{"compound": "cubic CdPdMgLi", "space_group": "F4̄3m", "method": "r²SCAN", "unit-cell volume (Z = 4) [Å³]": 269.7, "volume per atom [Å³]": 16.86}
{"compound": "monoclinic Cu₃Ni₂Hf₂", "space_group": "C2/m", "method": "r²SCAN", "unit-cell volume (14 atoms) [Å³]": 196.0}
{"compound": "orthorhombic Ra₂SO", "space_group": "Imm2", "method": "GGA-PBEsol", "unit-cell volume [Å³]": 461.4, "number of formula units Z": 4}
{"compound": "monoclinic ZnMgTe₂", "space_group": "Pm", "method": "PET-OMat-S+D3(BJ) (machine-learned potential)", "unit-cell volume [Å³]": 490.1, "number of atoms in the cell": 16, "volume per atom [Å³]": 30.63}
{"compound": "monoclinic Co₆SiGe₃", "space_group": "Cm", "method": "MACE-MPA-0 (machine-learned potential)", "unit-cell volume [Å³]": 251.4, "number of formula units Z": 2}
{"compound": "tetragonal PuAsTe", "space_group": "P4/nmm", "method": "SevenNet-l3i5 (machine-learned potential)", "remark": "doubtful: it relaxed to a cell whose proportions differ from the given one's by over 8%", "unit-cell volume (6 atoms) [Å³]": 159.0}
{"compound": "tetragonal Pd₄Zr₃P₂As₂", "space_group": "I4̄2m", "method": "r²SCAN", "unit-cell volume [Å³]": 433.0, "number of atoms in the cell": 22, "volume per atom [Å³]": 19.68}
{"compound": "hexagonal PbRbSb", "space_group": "P6₃mc", "method": "r²SCAN+rVV10", "unit-cell volume (Z = 2) [Å³]": 238.1}
{"compound": "tetragonal NbTiN", "space_group": "P4/nmm", "method": "HISS", "unit-cell volume [Å³]": 75.11, "number of atoms in the cell": 6}
{"compound": "orthorhombic GaRbH₂", "space_group": "Pnma", "method": "r²SCAN", "unit-cell volume (Z = 4) [Å³]": 319.5}
{"compound": "CdZnO2", "space_group": "P4mm", "method": "LDA", "unit-cell volume (12 atoms) [Å³]": 138.8}
{"compound": "triclinic In₂SiS₃", "space_group": "P1̄", "method": "r²SCAN+rVV10", "unit-cell volume (Z = 2) [Å³]": 301.0, "volume per atom [Å³]": 25.08}
{"compound": "trigonal BiSb₅Te₉", "space_group": "P3m1", "method": "r²SCAN+D3(BJ)", "unit-cell volume [Å³]": 496.3, "number of formula units Z": 1}
{"compound": "cotunnite PbCl2", "space_group": "Pnma", "method": "HSE", "unit-cell volume (12 atoms) [Å³]": 340.1}
{"compound": "MnCuSn", "space_group": "F-43m", "method": "r²SCAN", "unit-cell volume (12 atoms) [Å³]": 218.6}
{"compound": "rhombohedral NbAlCr₂Se₆", "space_group": "R3", "method": "PET-OMat-S (machine-learned potential)", "unit-cell volume (hexagonal axes, 30 atoms) [Å³]": 628.2}
{"compound": "hexagonal HfSiC₂", "space_group": "P6₃mc", "method": "LDA", "unit-cell volume [Å³]": 101.6, "number of formula units Z": 2}
{"compound": "MgS", "space_group": "P3m1", "method": "PET-OMat-S+D3(BJ) (machine-learned potential)", "unit-cell volume [Å³]": 356.0, "number of formula units Z": 8}
{"compound": "trigonal Ce₂O₂S", "space_group": "P3̄m1", "method": "MACE-MPA-0 (machine-learned potential)", "unit-cell volume (Z = 1) [Å³]": 91.36, "volume per atom [Å³]": 18.27}
{"compound": "tetragonal MnLaAsH", "space_group": "P4/nmm", "method": "r²SCAN", "unit-cell volume (8 atoms) [Å³]": 143.2}
{"compound": "tetragonal Al₂Ir₂Fe₂MnTi", "space_group": "P4̄m2", "method": "SevenNet-l3i5 (machine-learned potential)", "unit-cell volume (Z = 1) [Å³]": 104.1, "volume per atom [Å³]": 13.02}
{"compound": "monoclinic Co₂Mn₃", "space_group": "C2/c", "method": "GGA-PBEsol", "unit-cell volume (Z = 4) [Å³]": 201.5, "volume per atom [Å³]": 10.08}
{"compound": "tetragonal Fe₇Mn₆", "space_group": "I4/mmm", "method": "r²SCAN", "unit-cell volume (Z = 2) [Å³]": 335.9}
{"compound": "AgCu2", "space_group": "P-3m1", "method": "PET-OMat-S (machine-learned potential)", "unit-cell volume [Å³]": 42.00, "number of formula units Z": 1}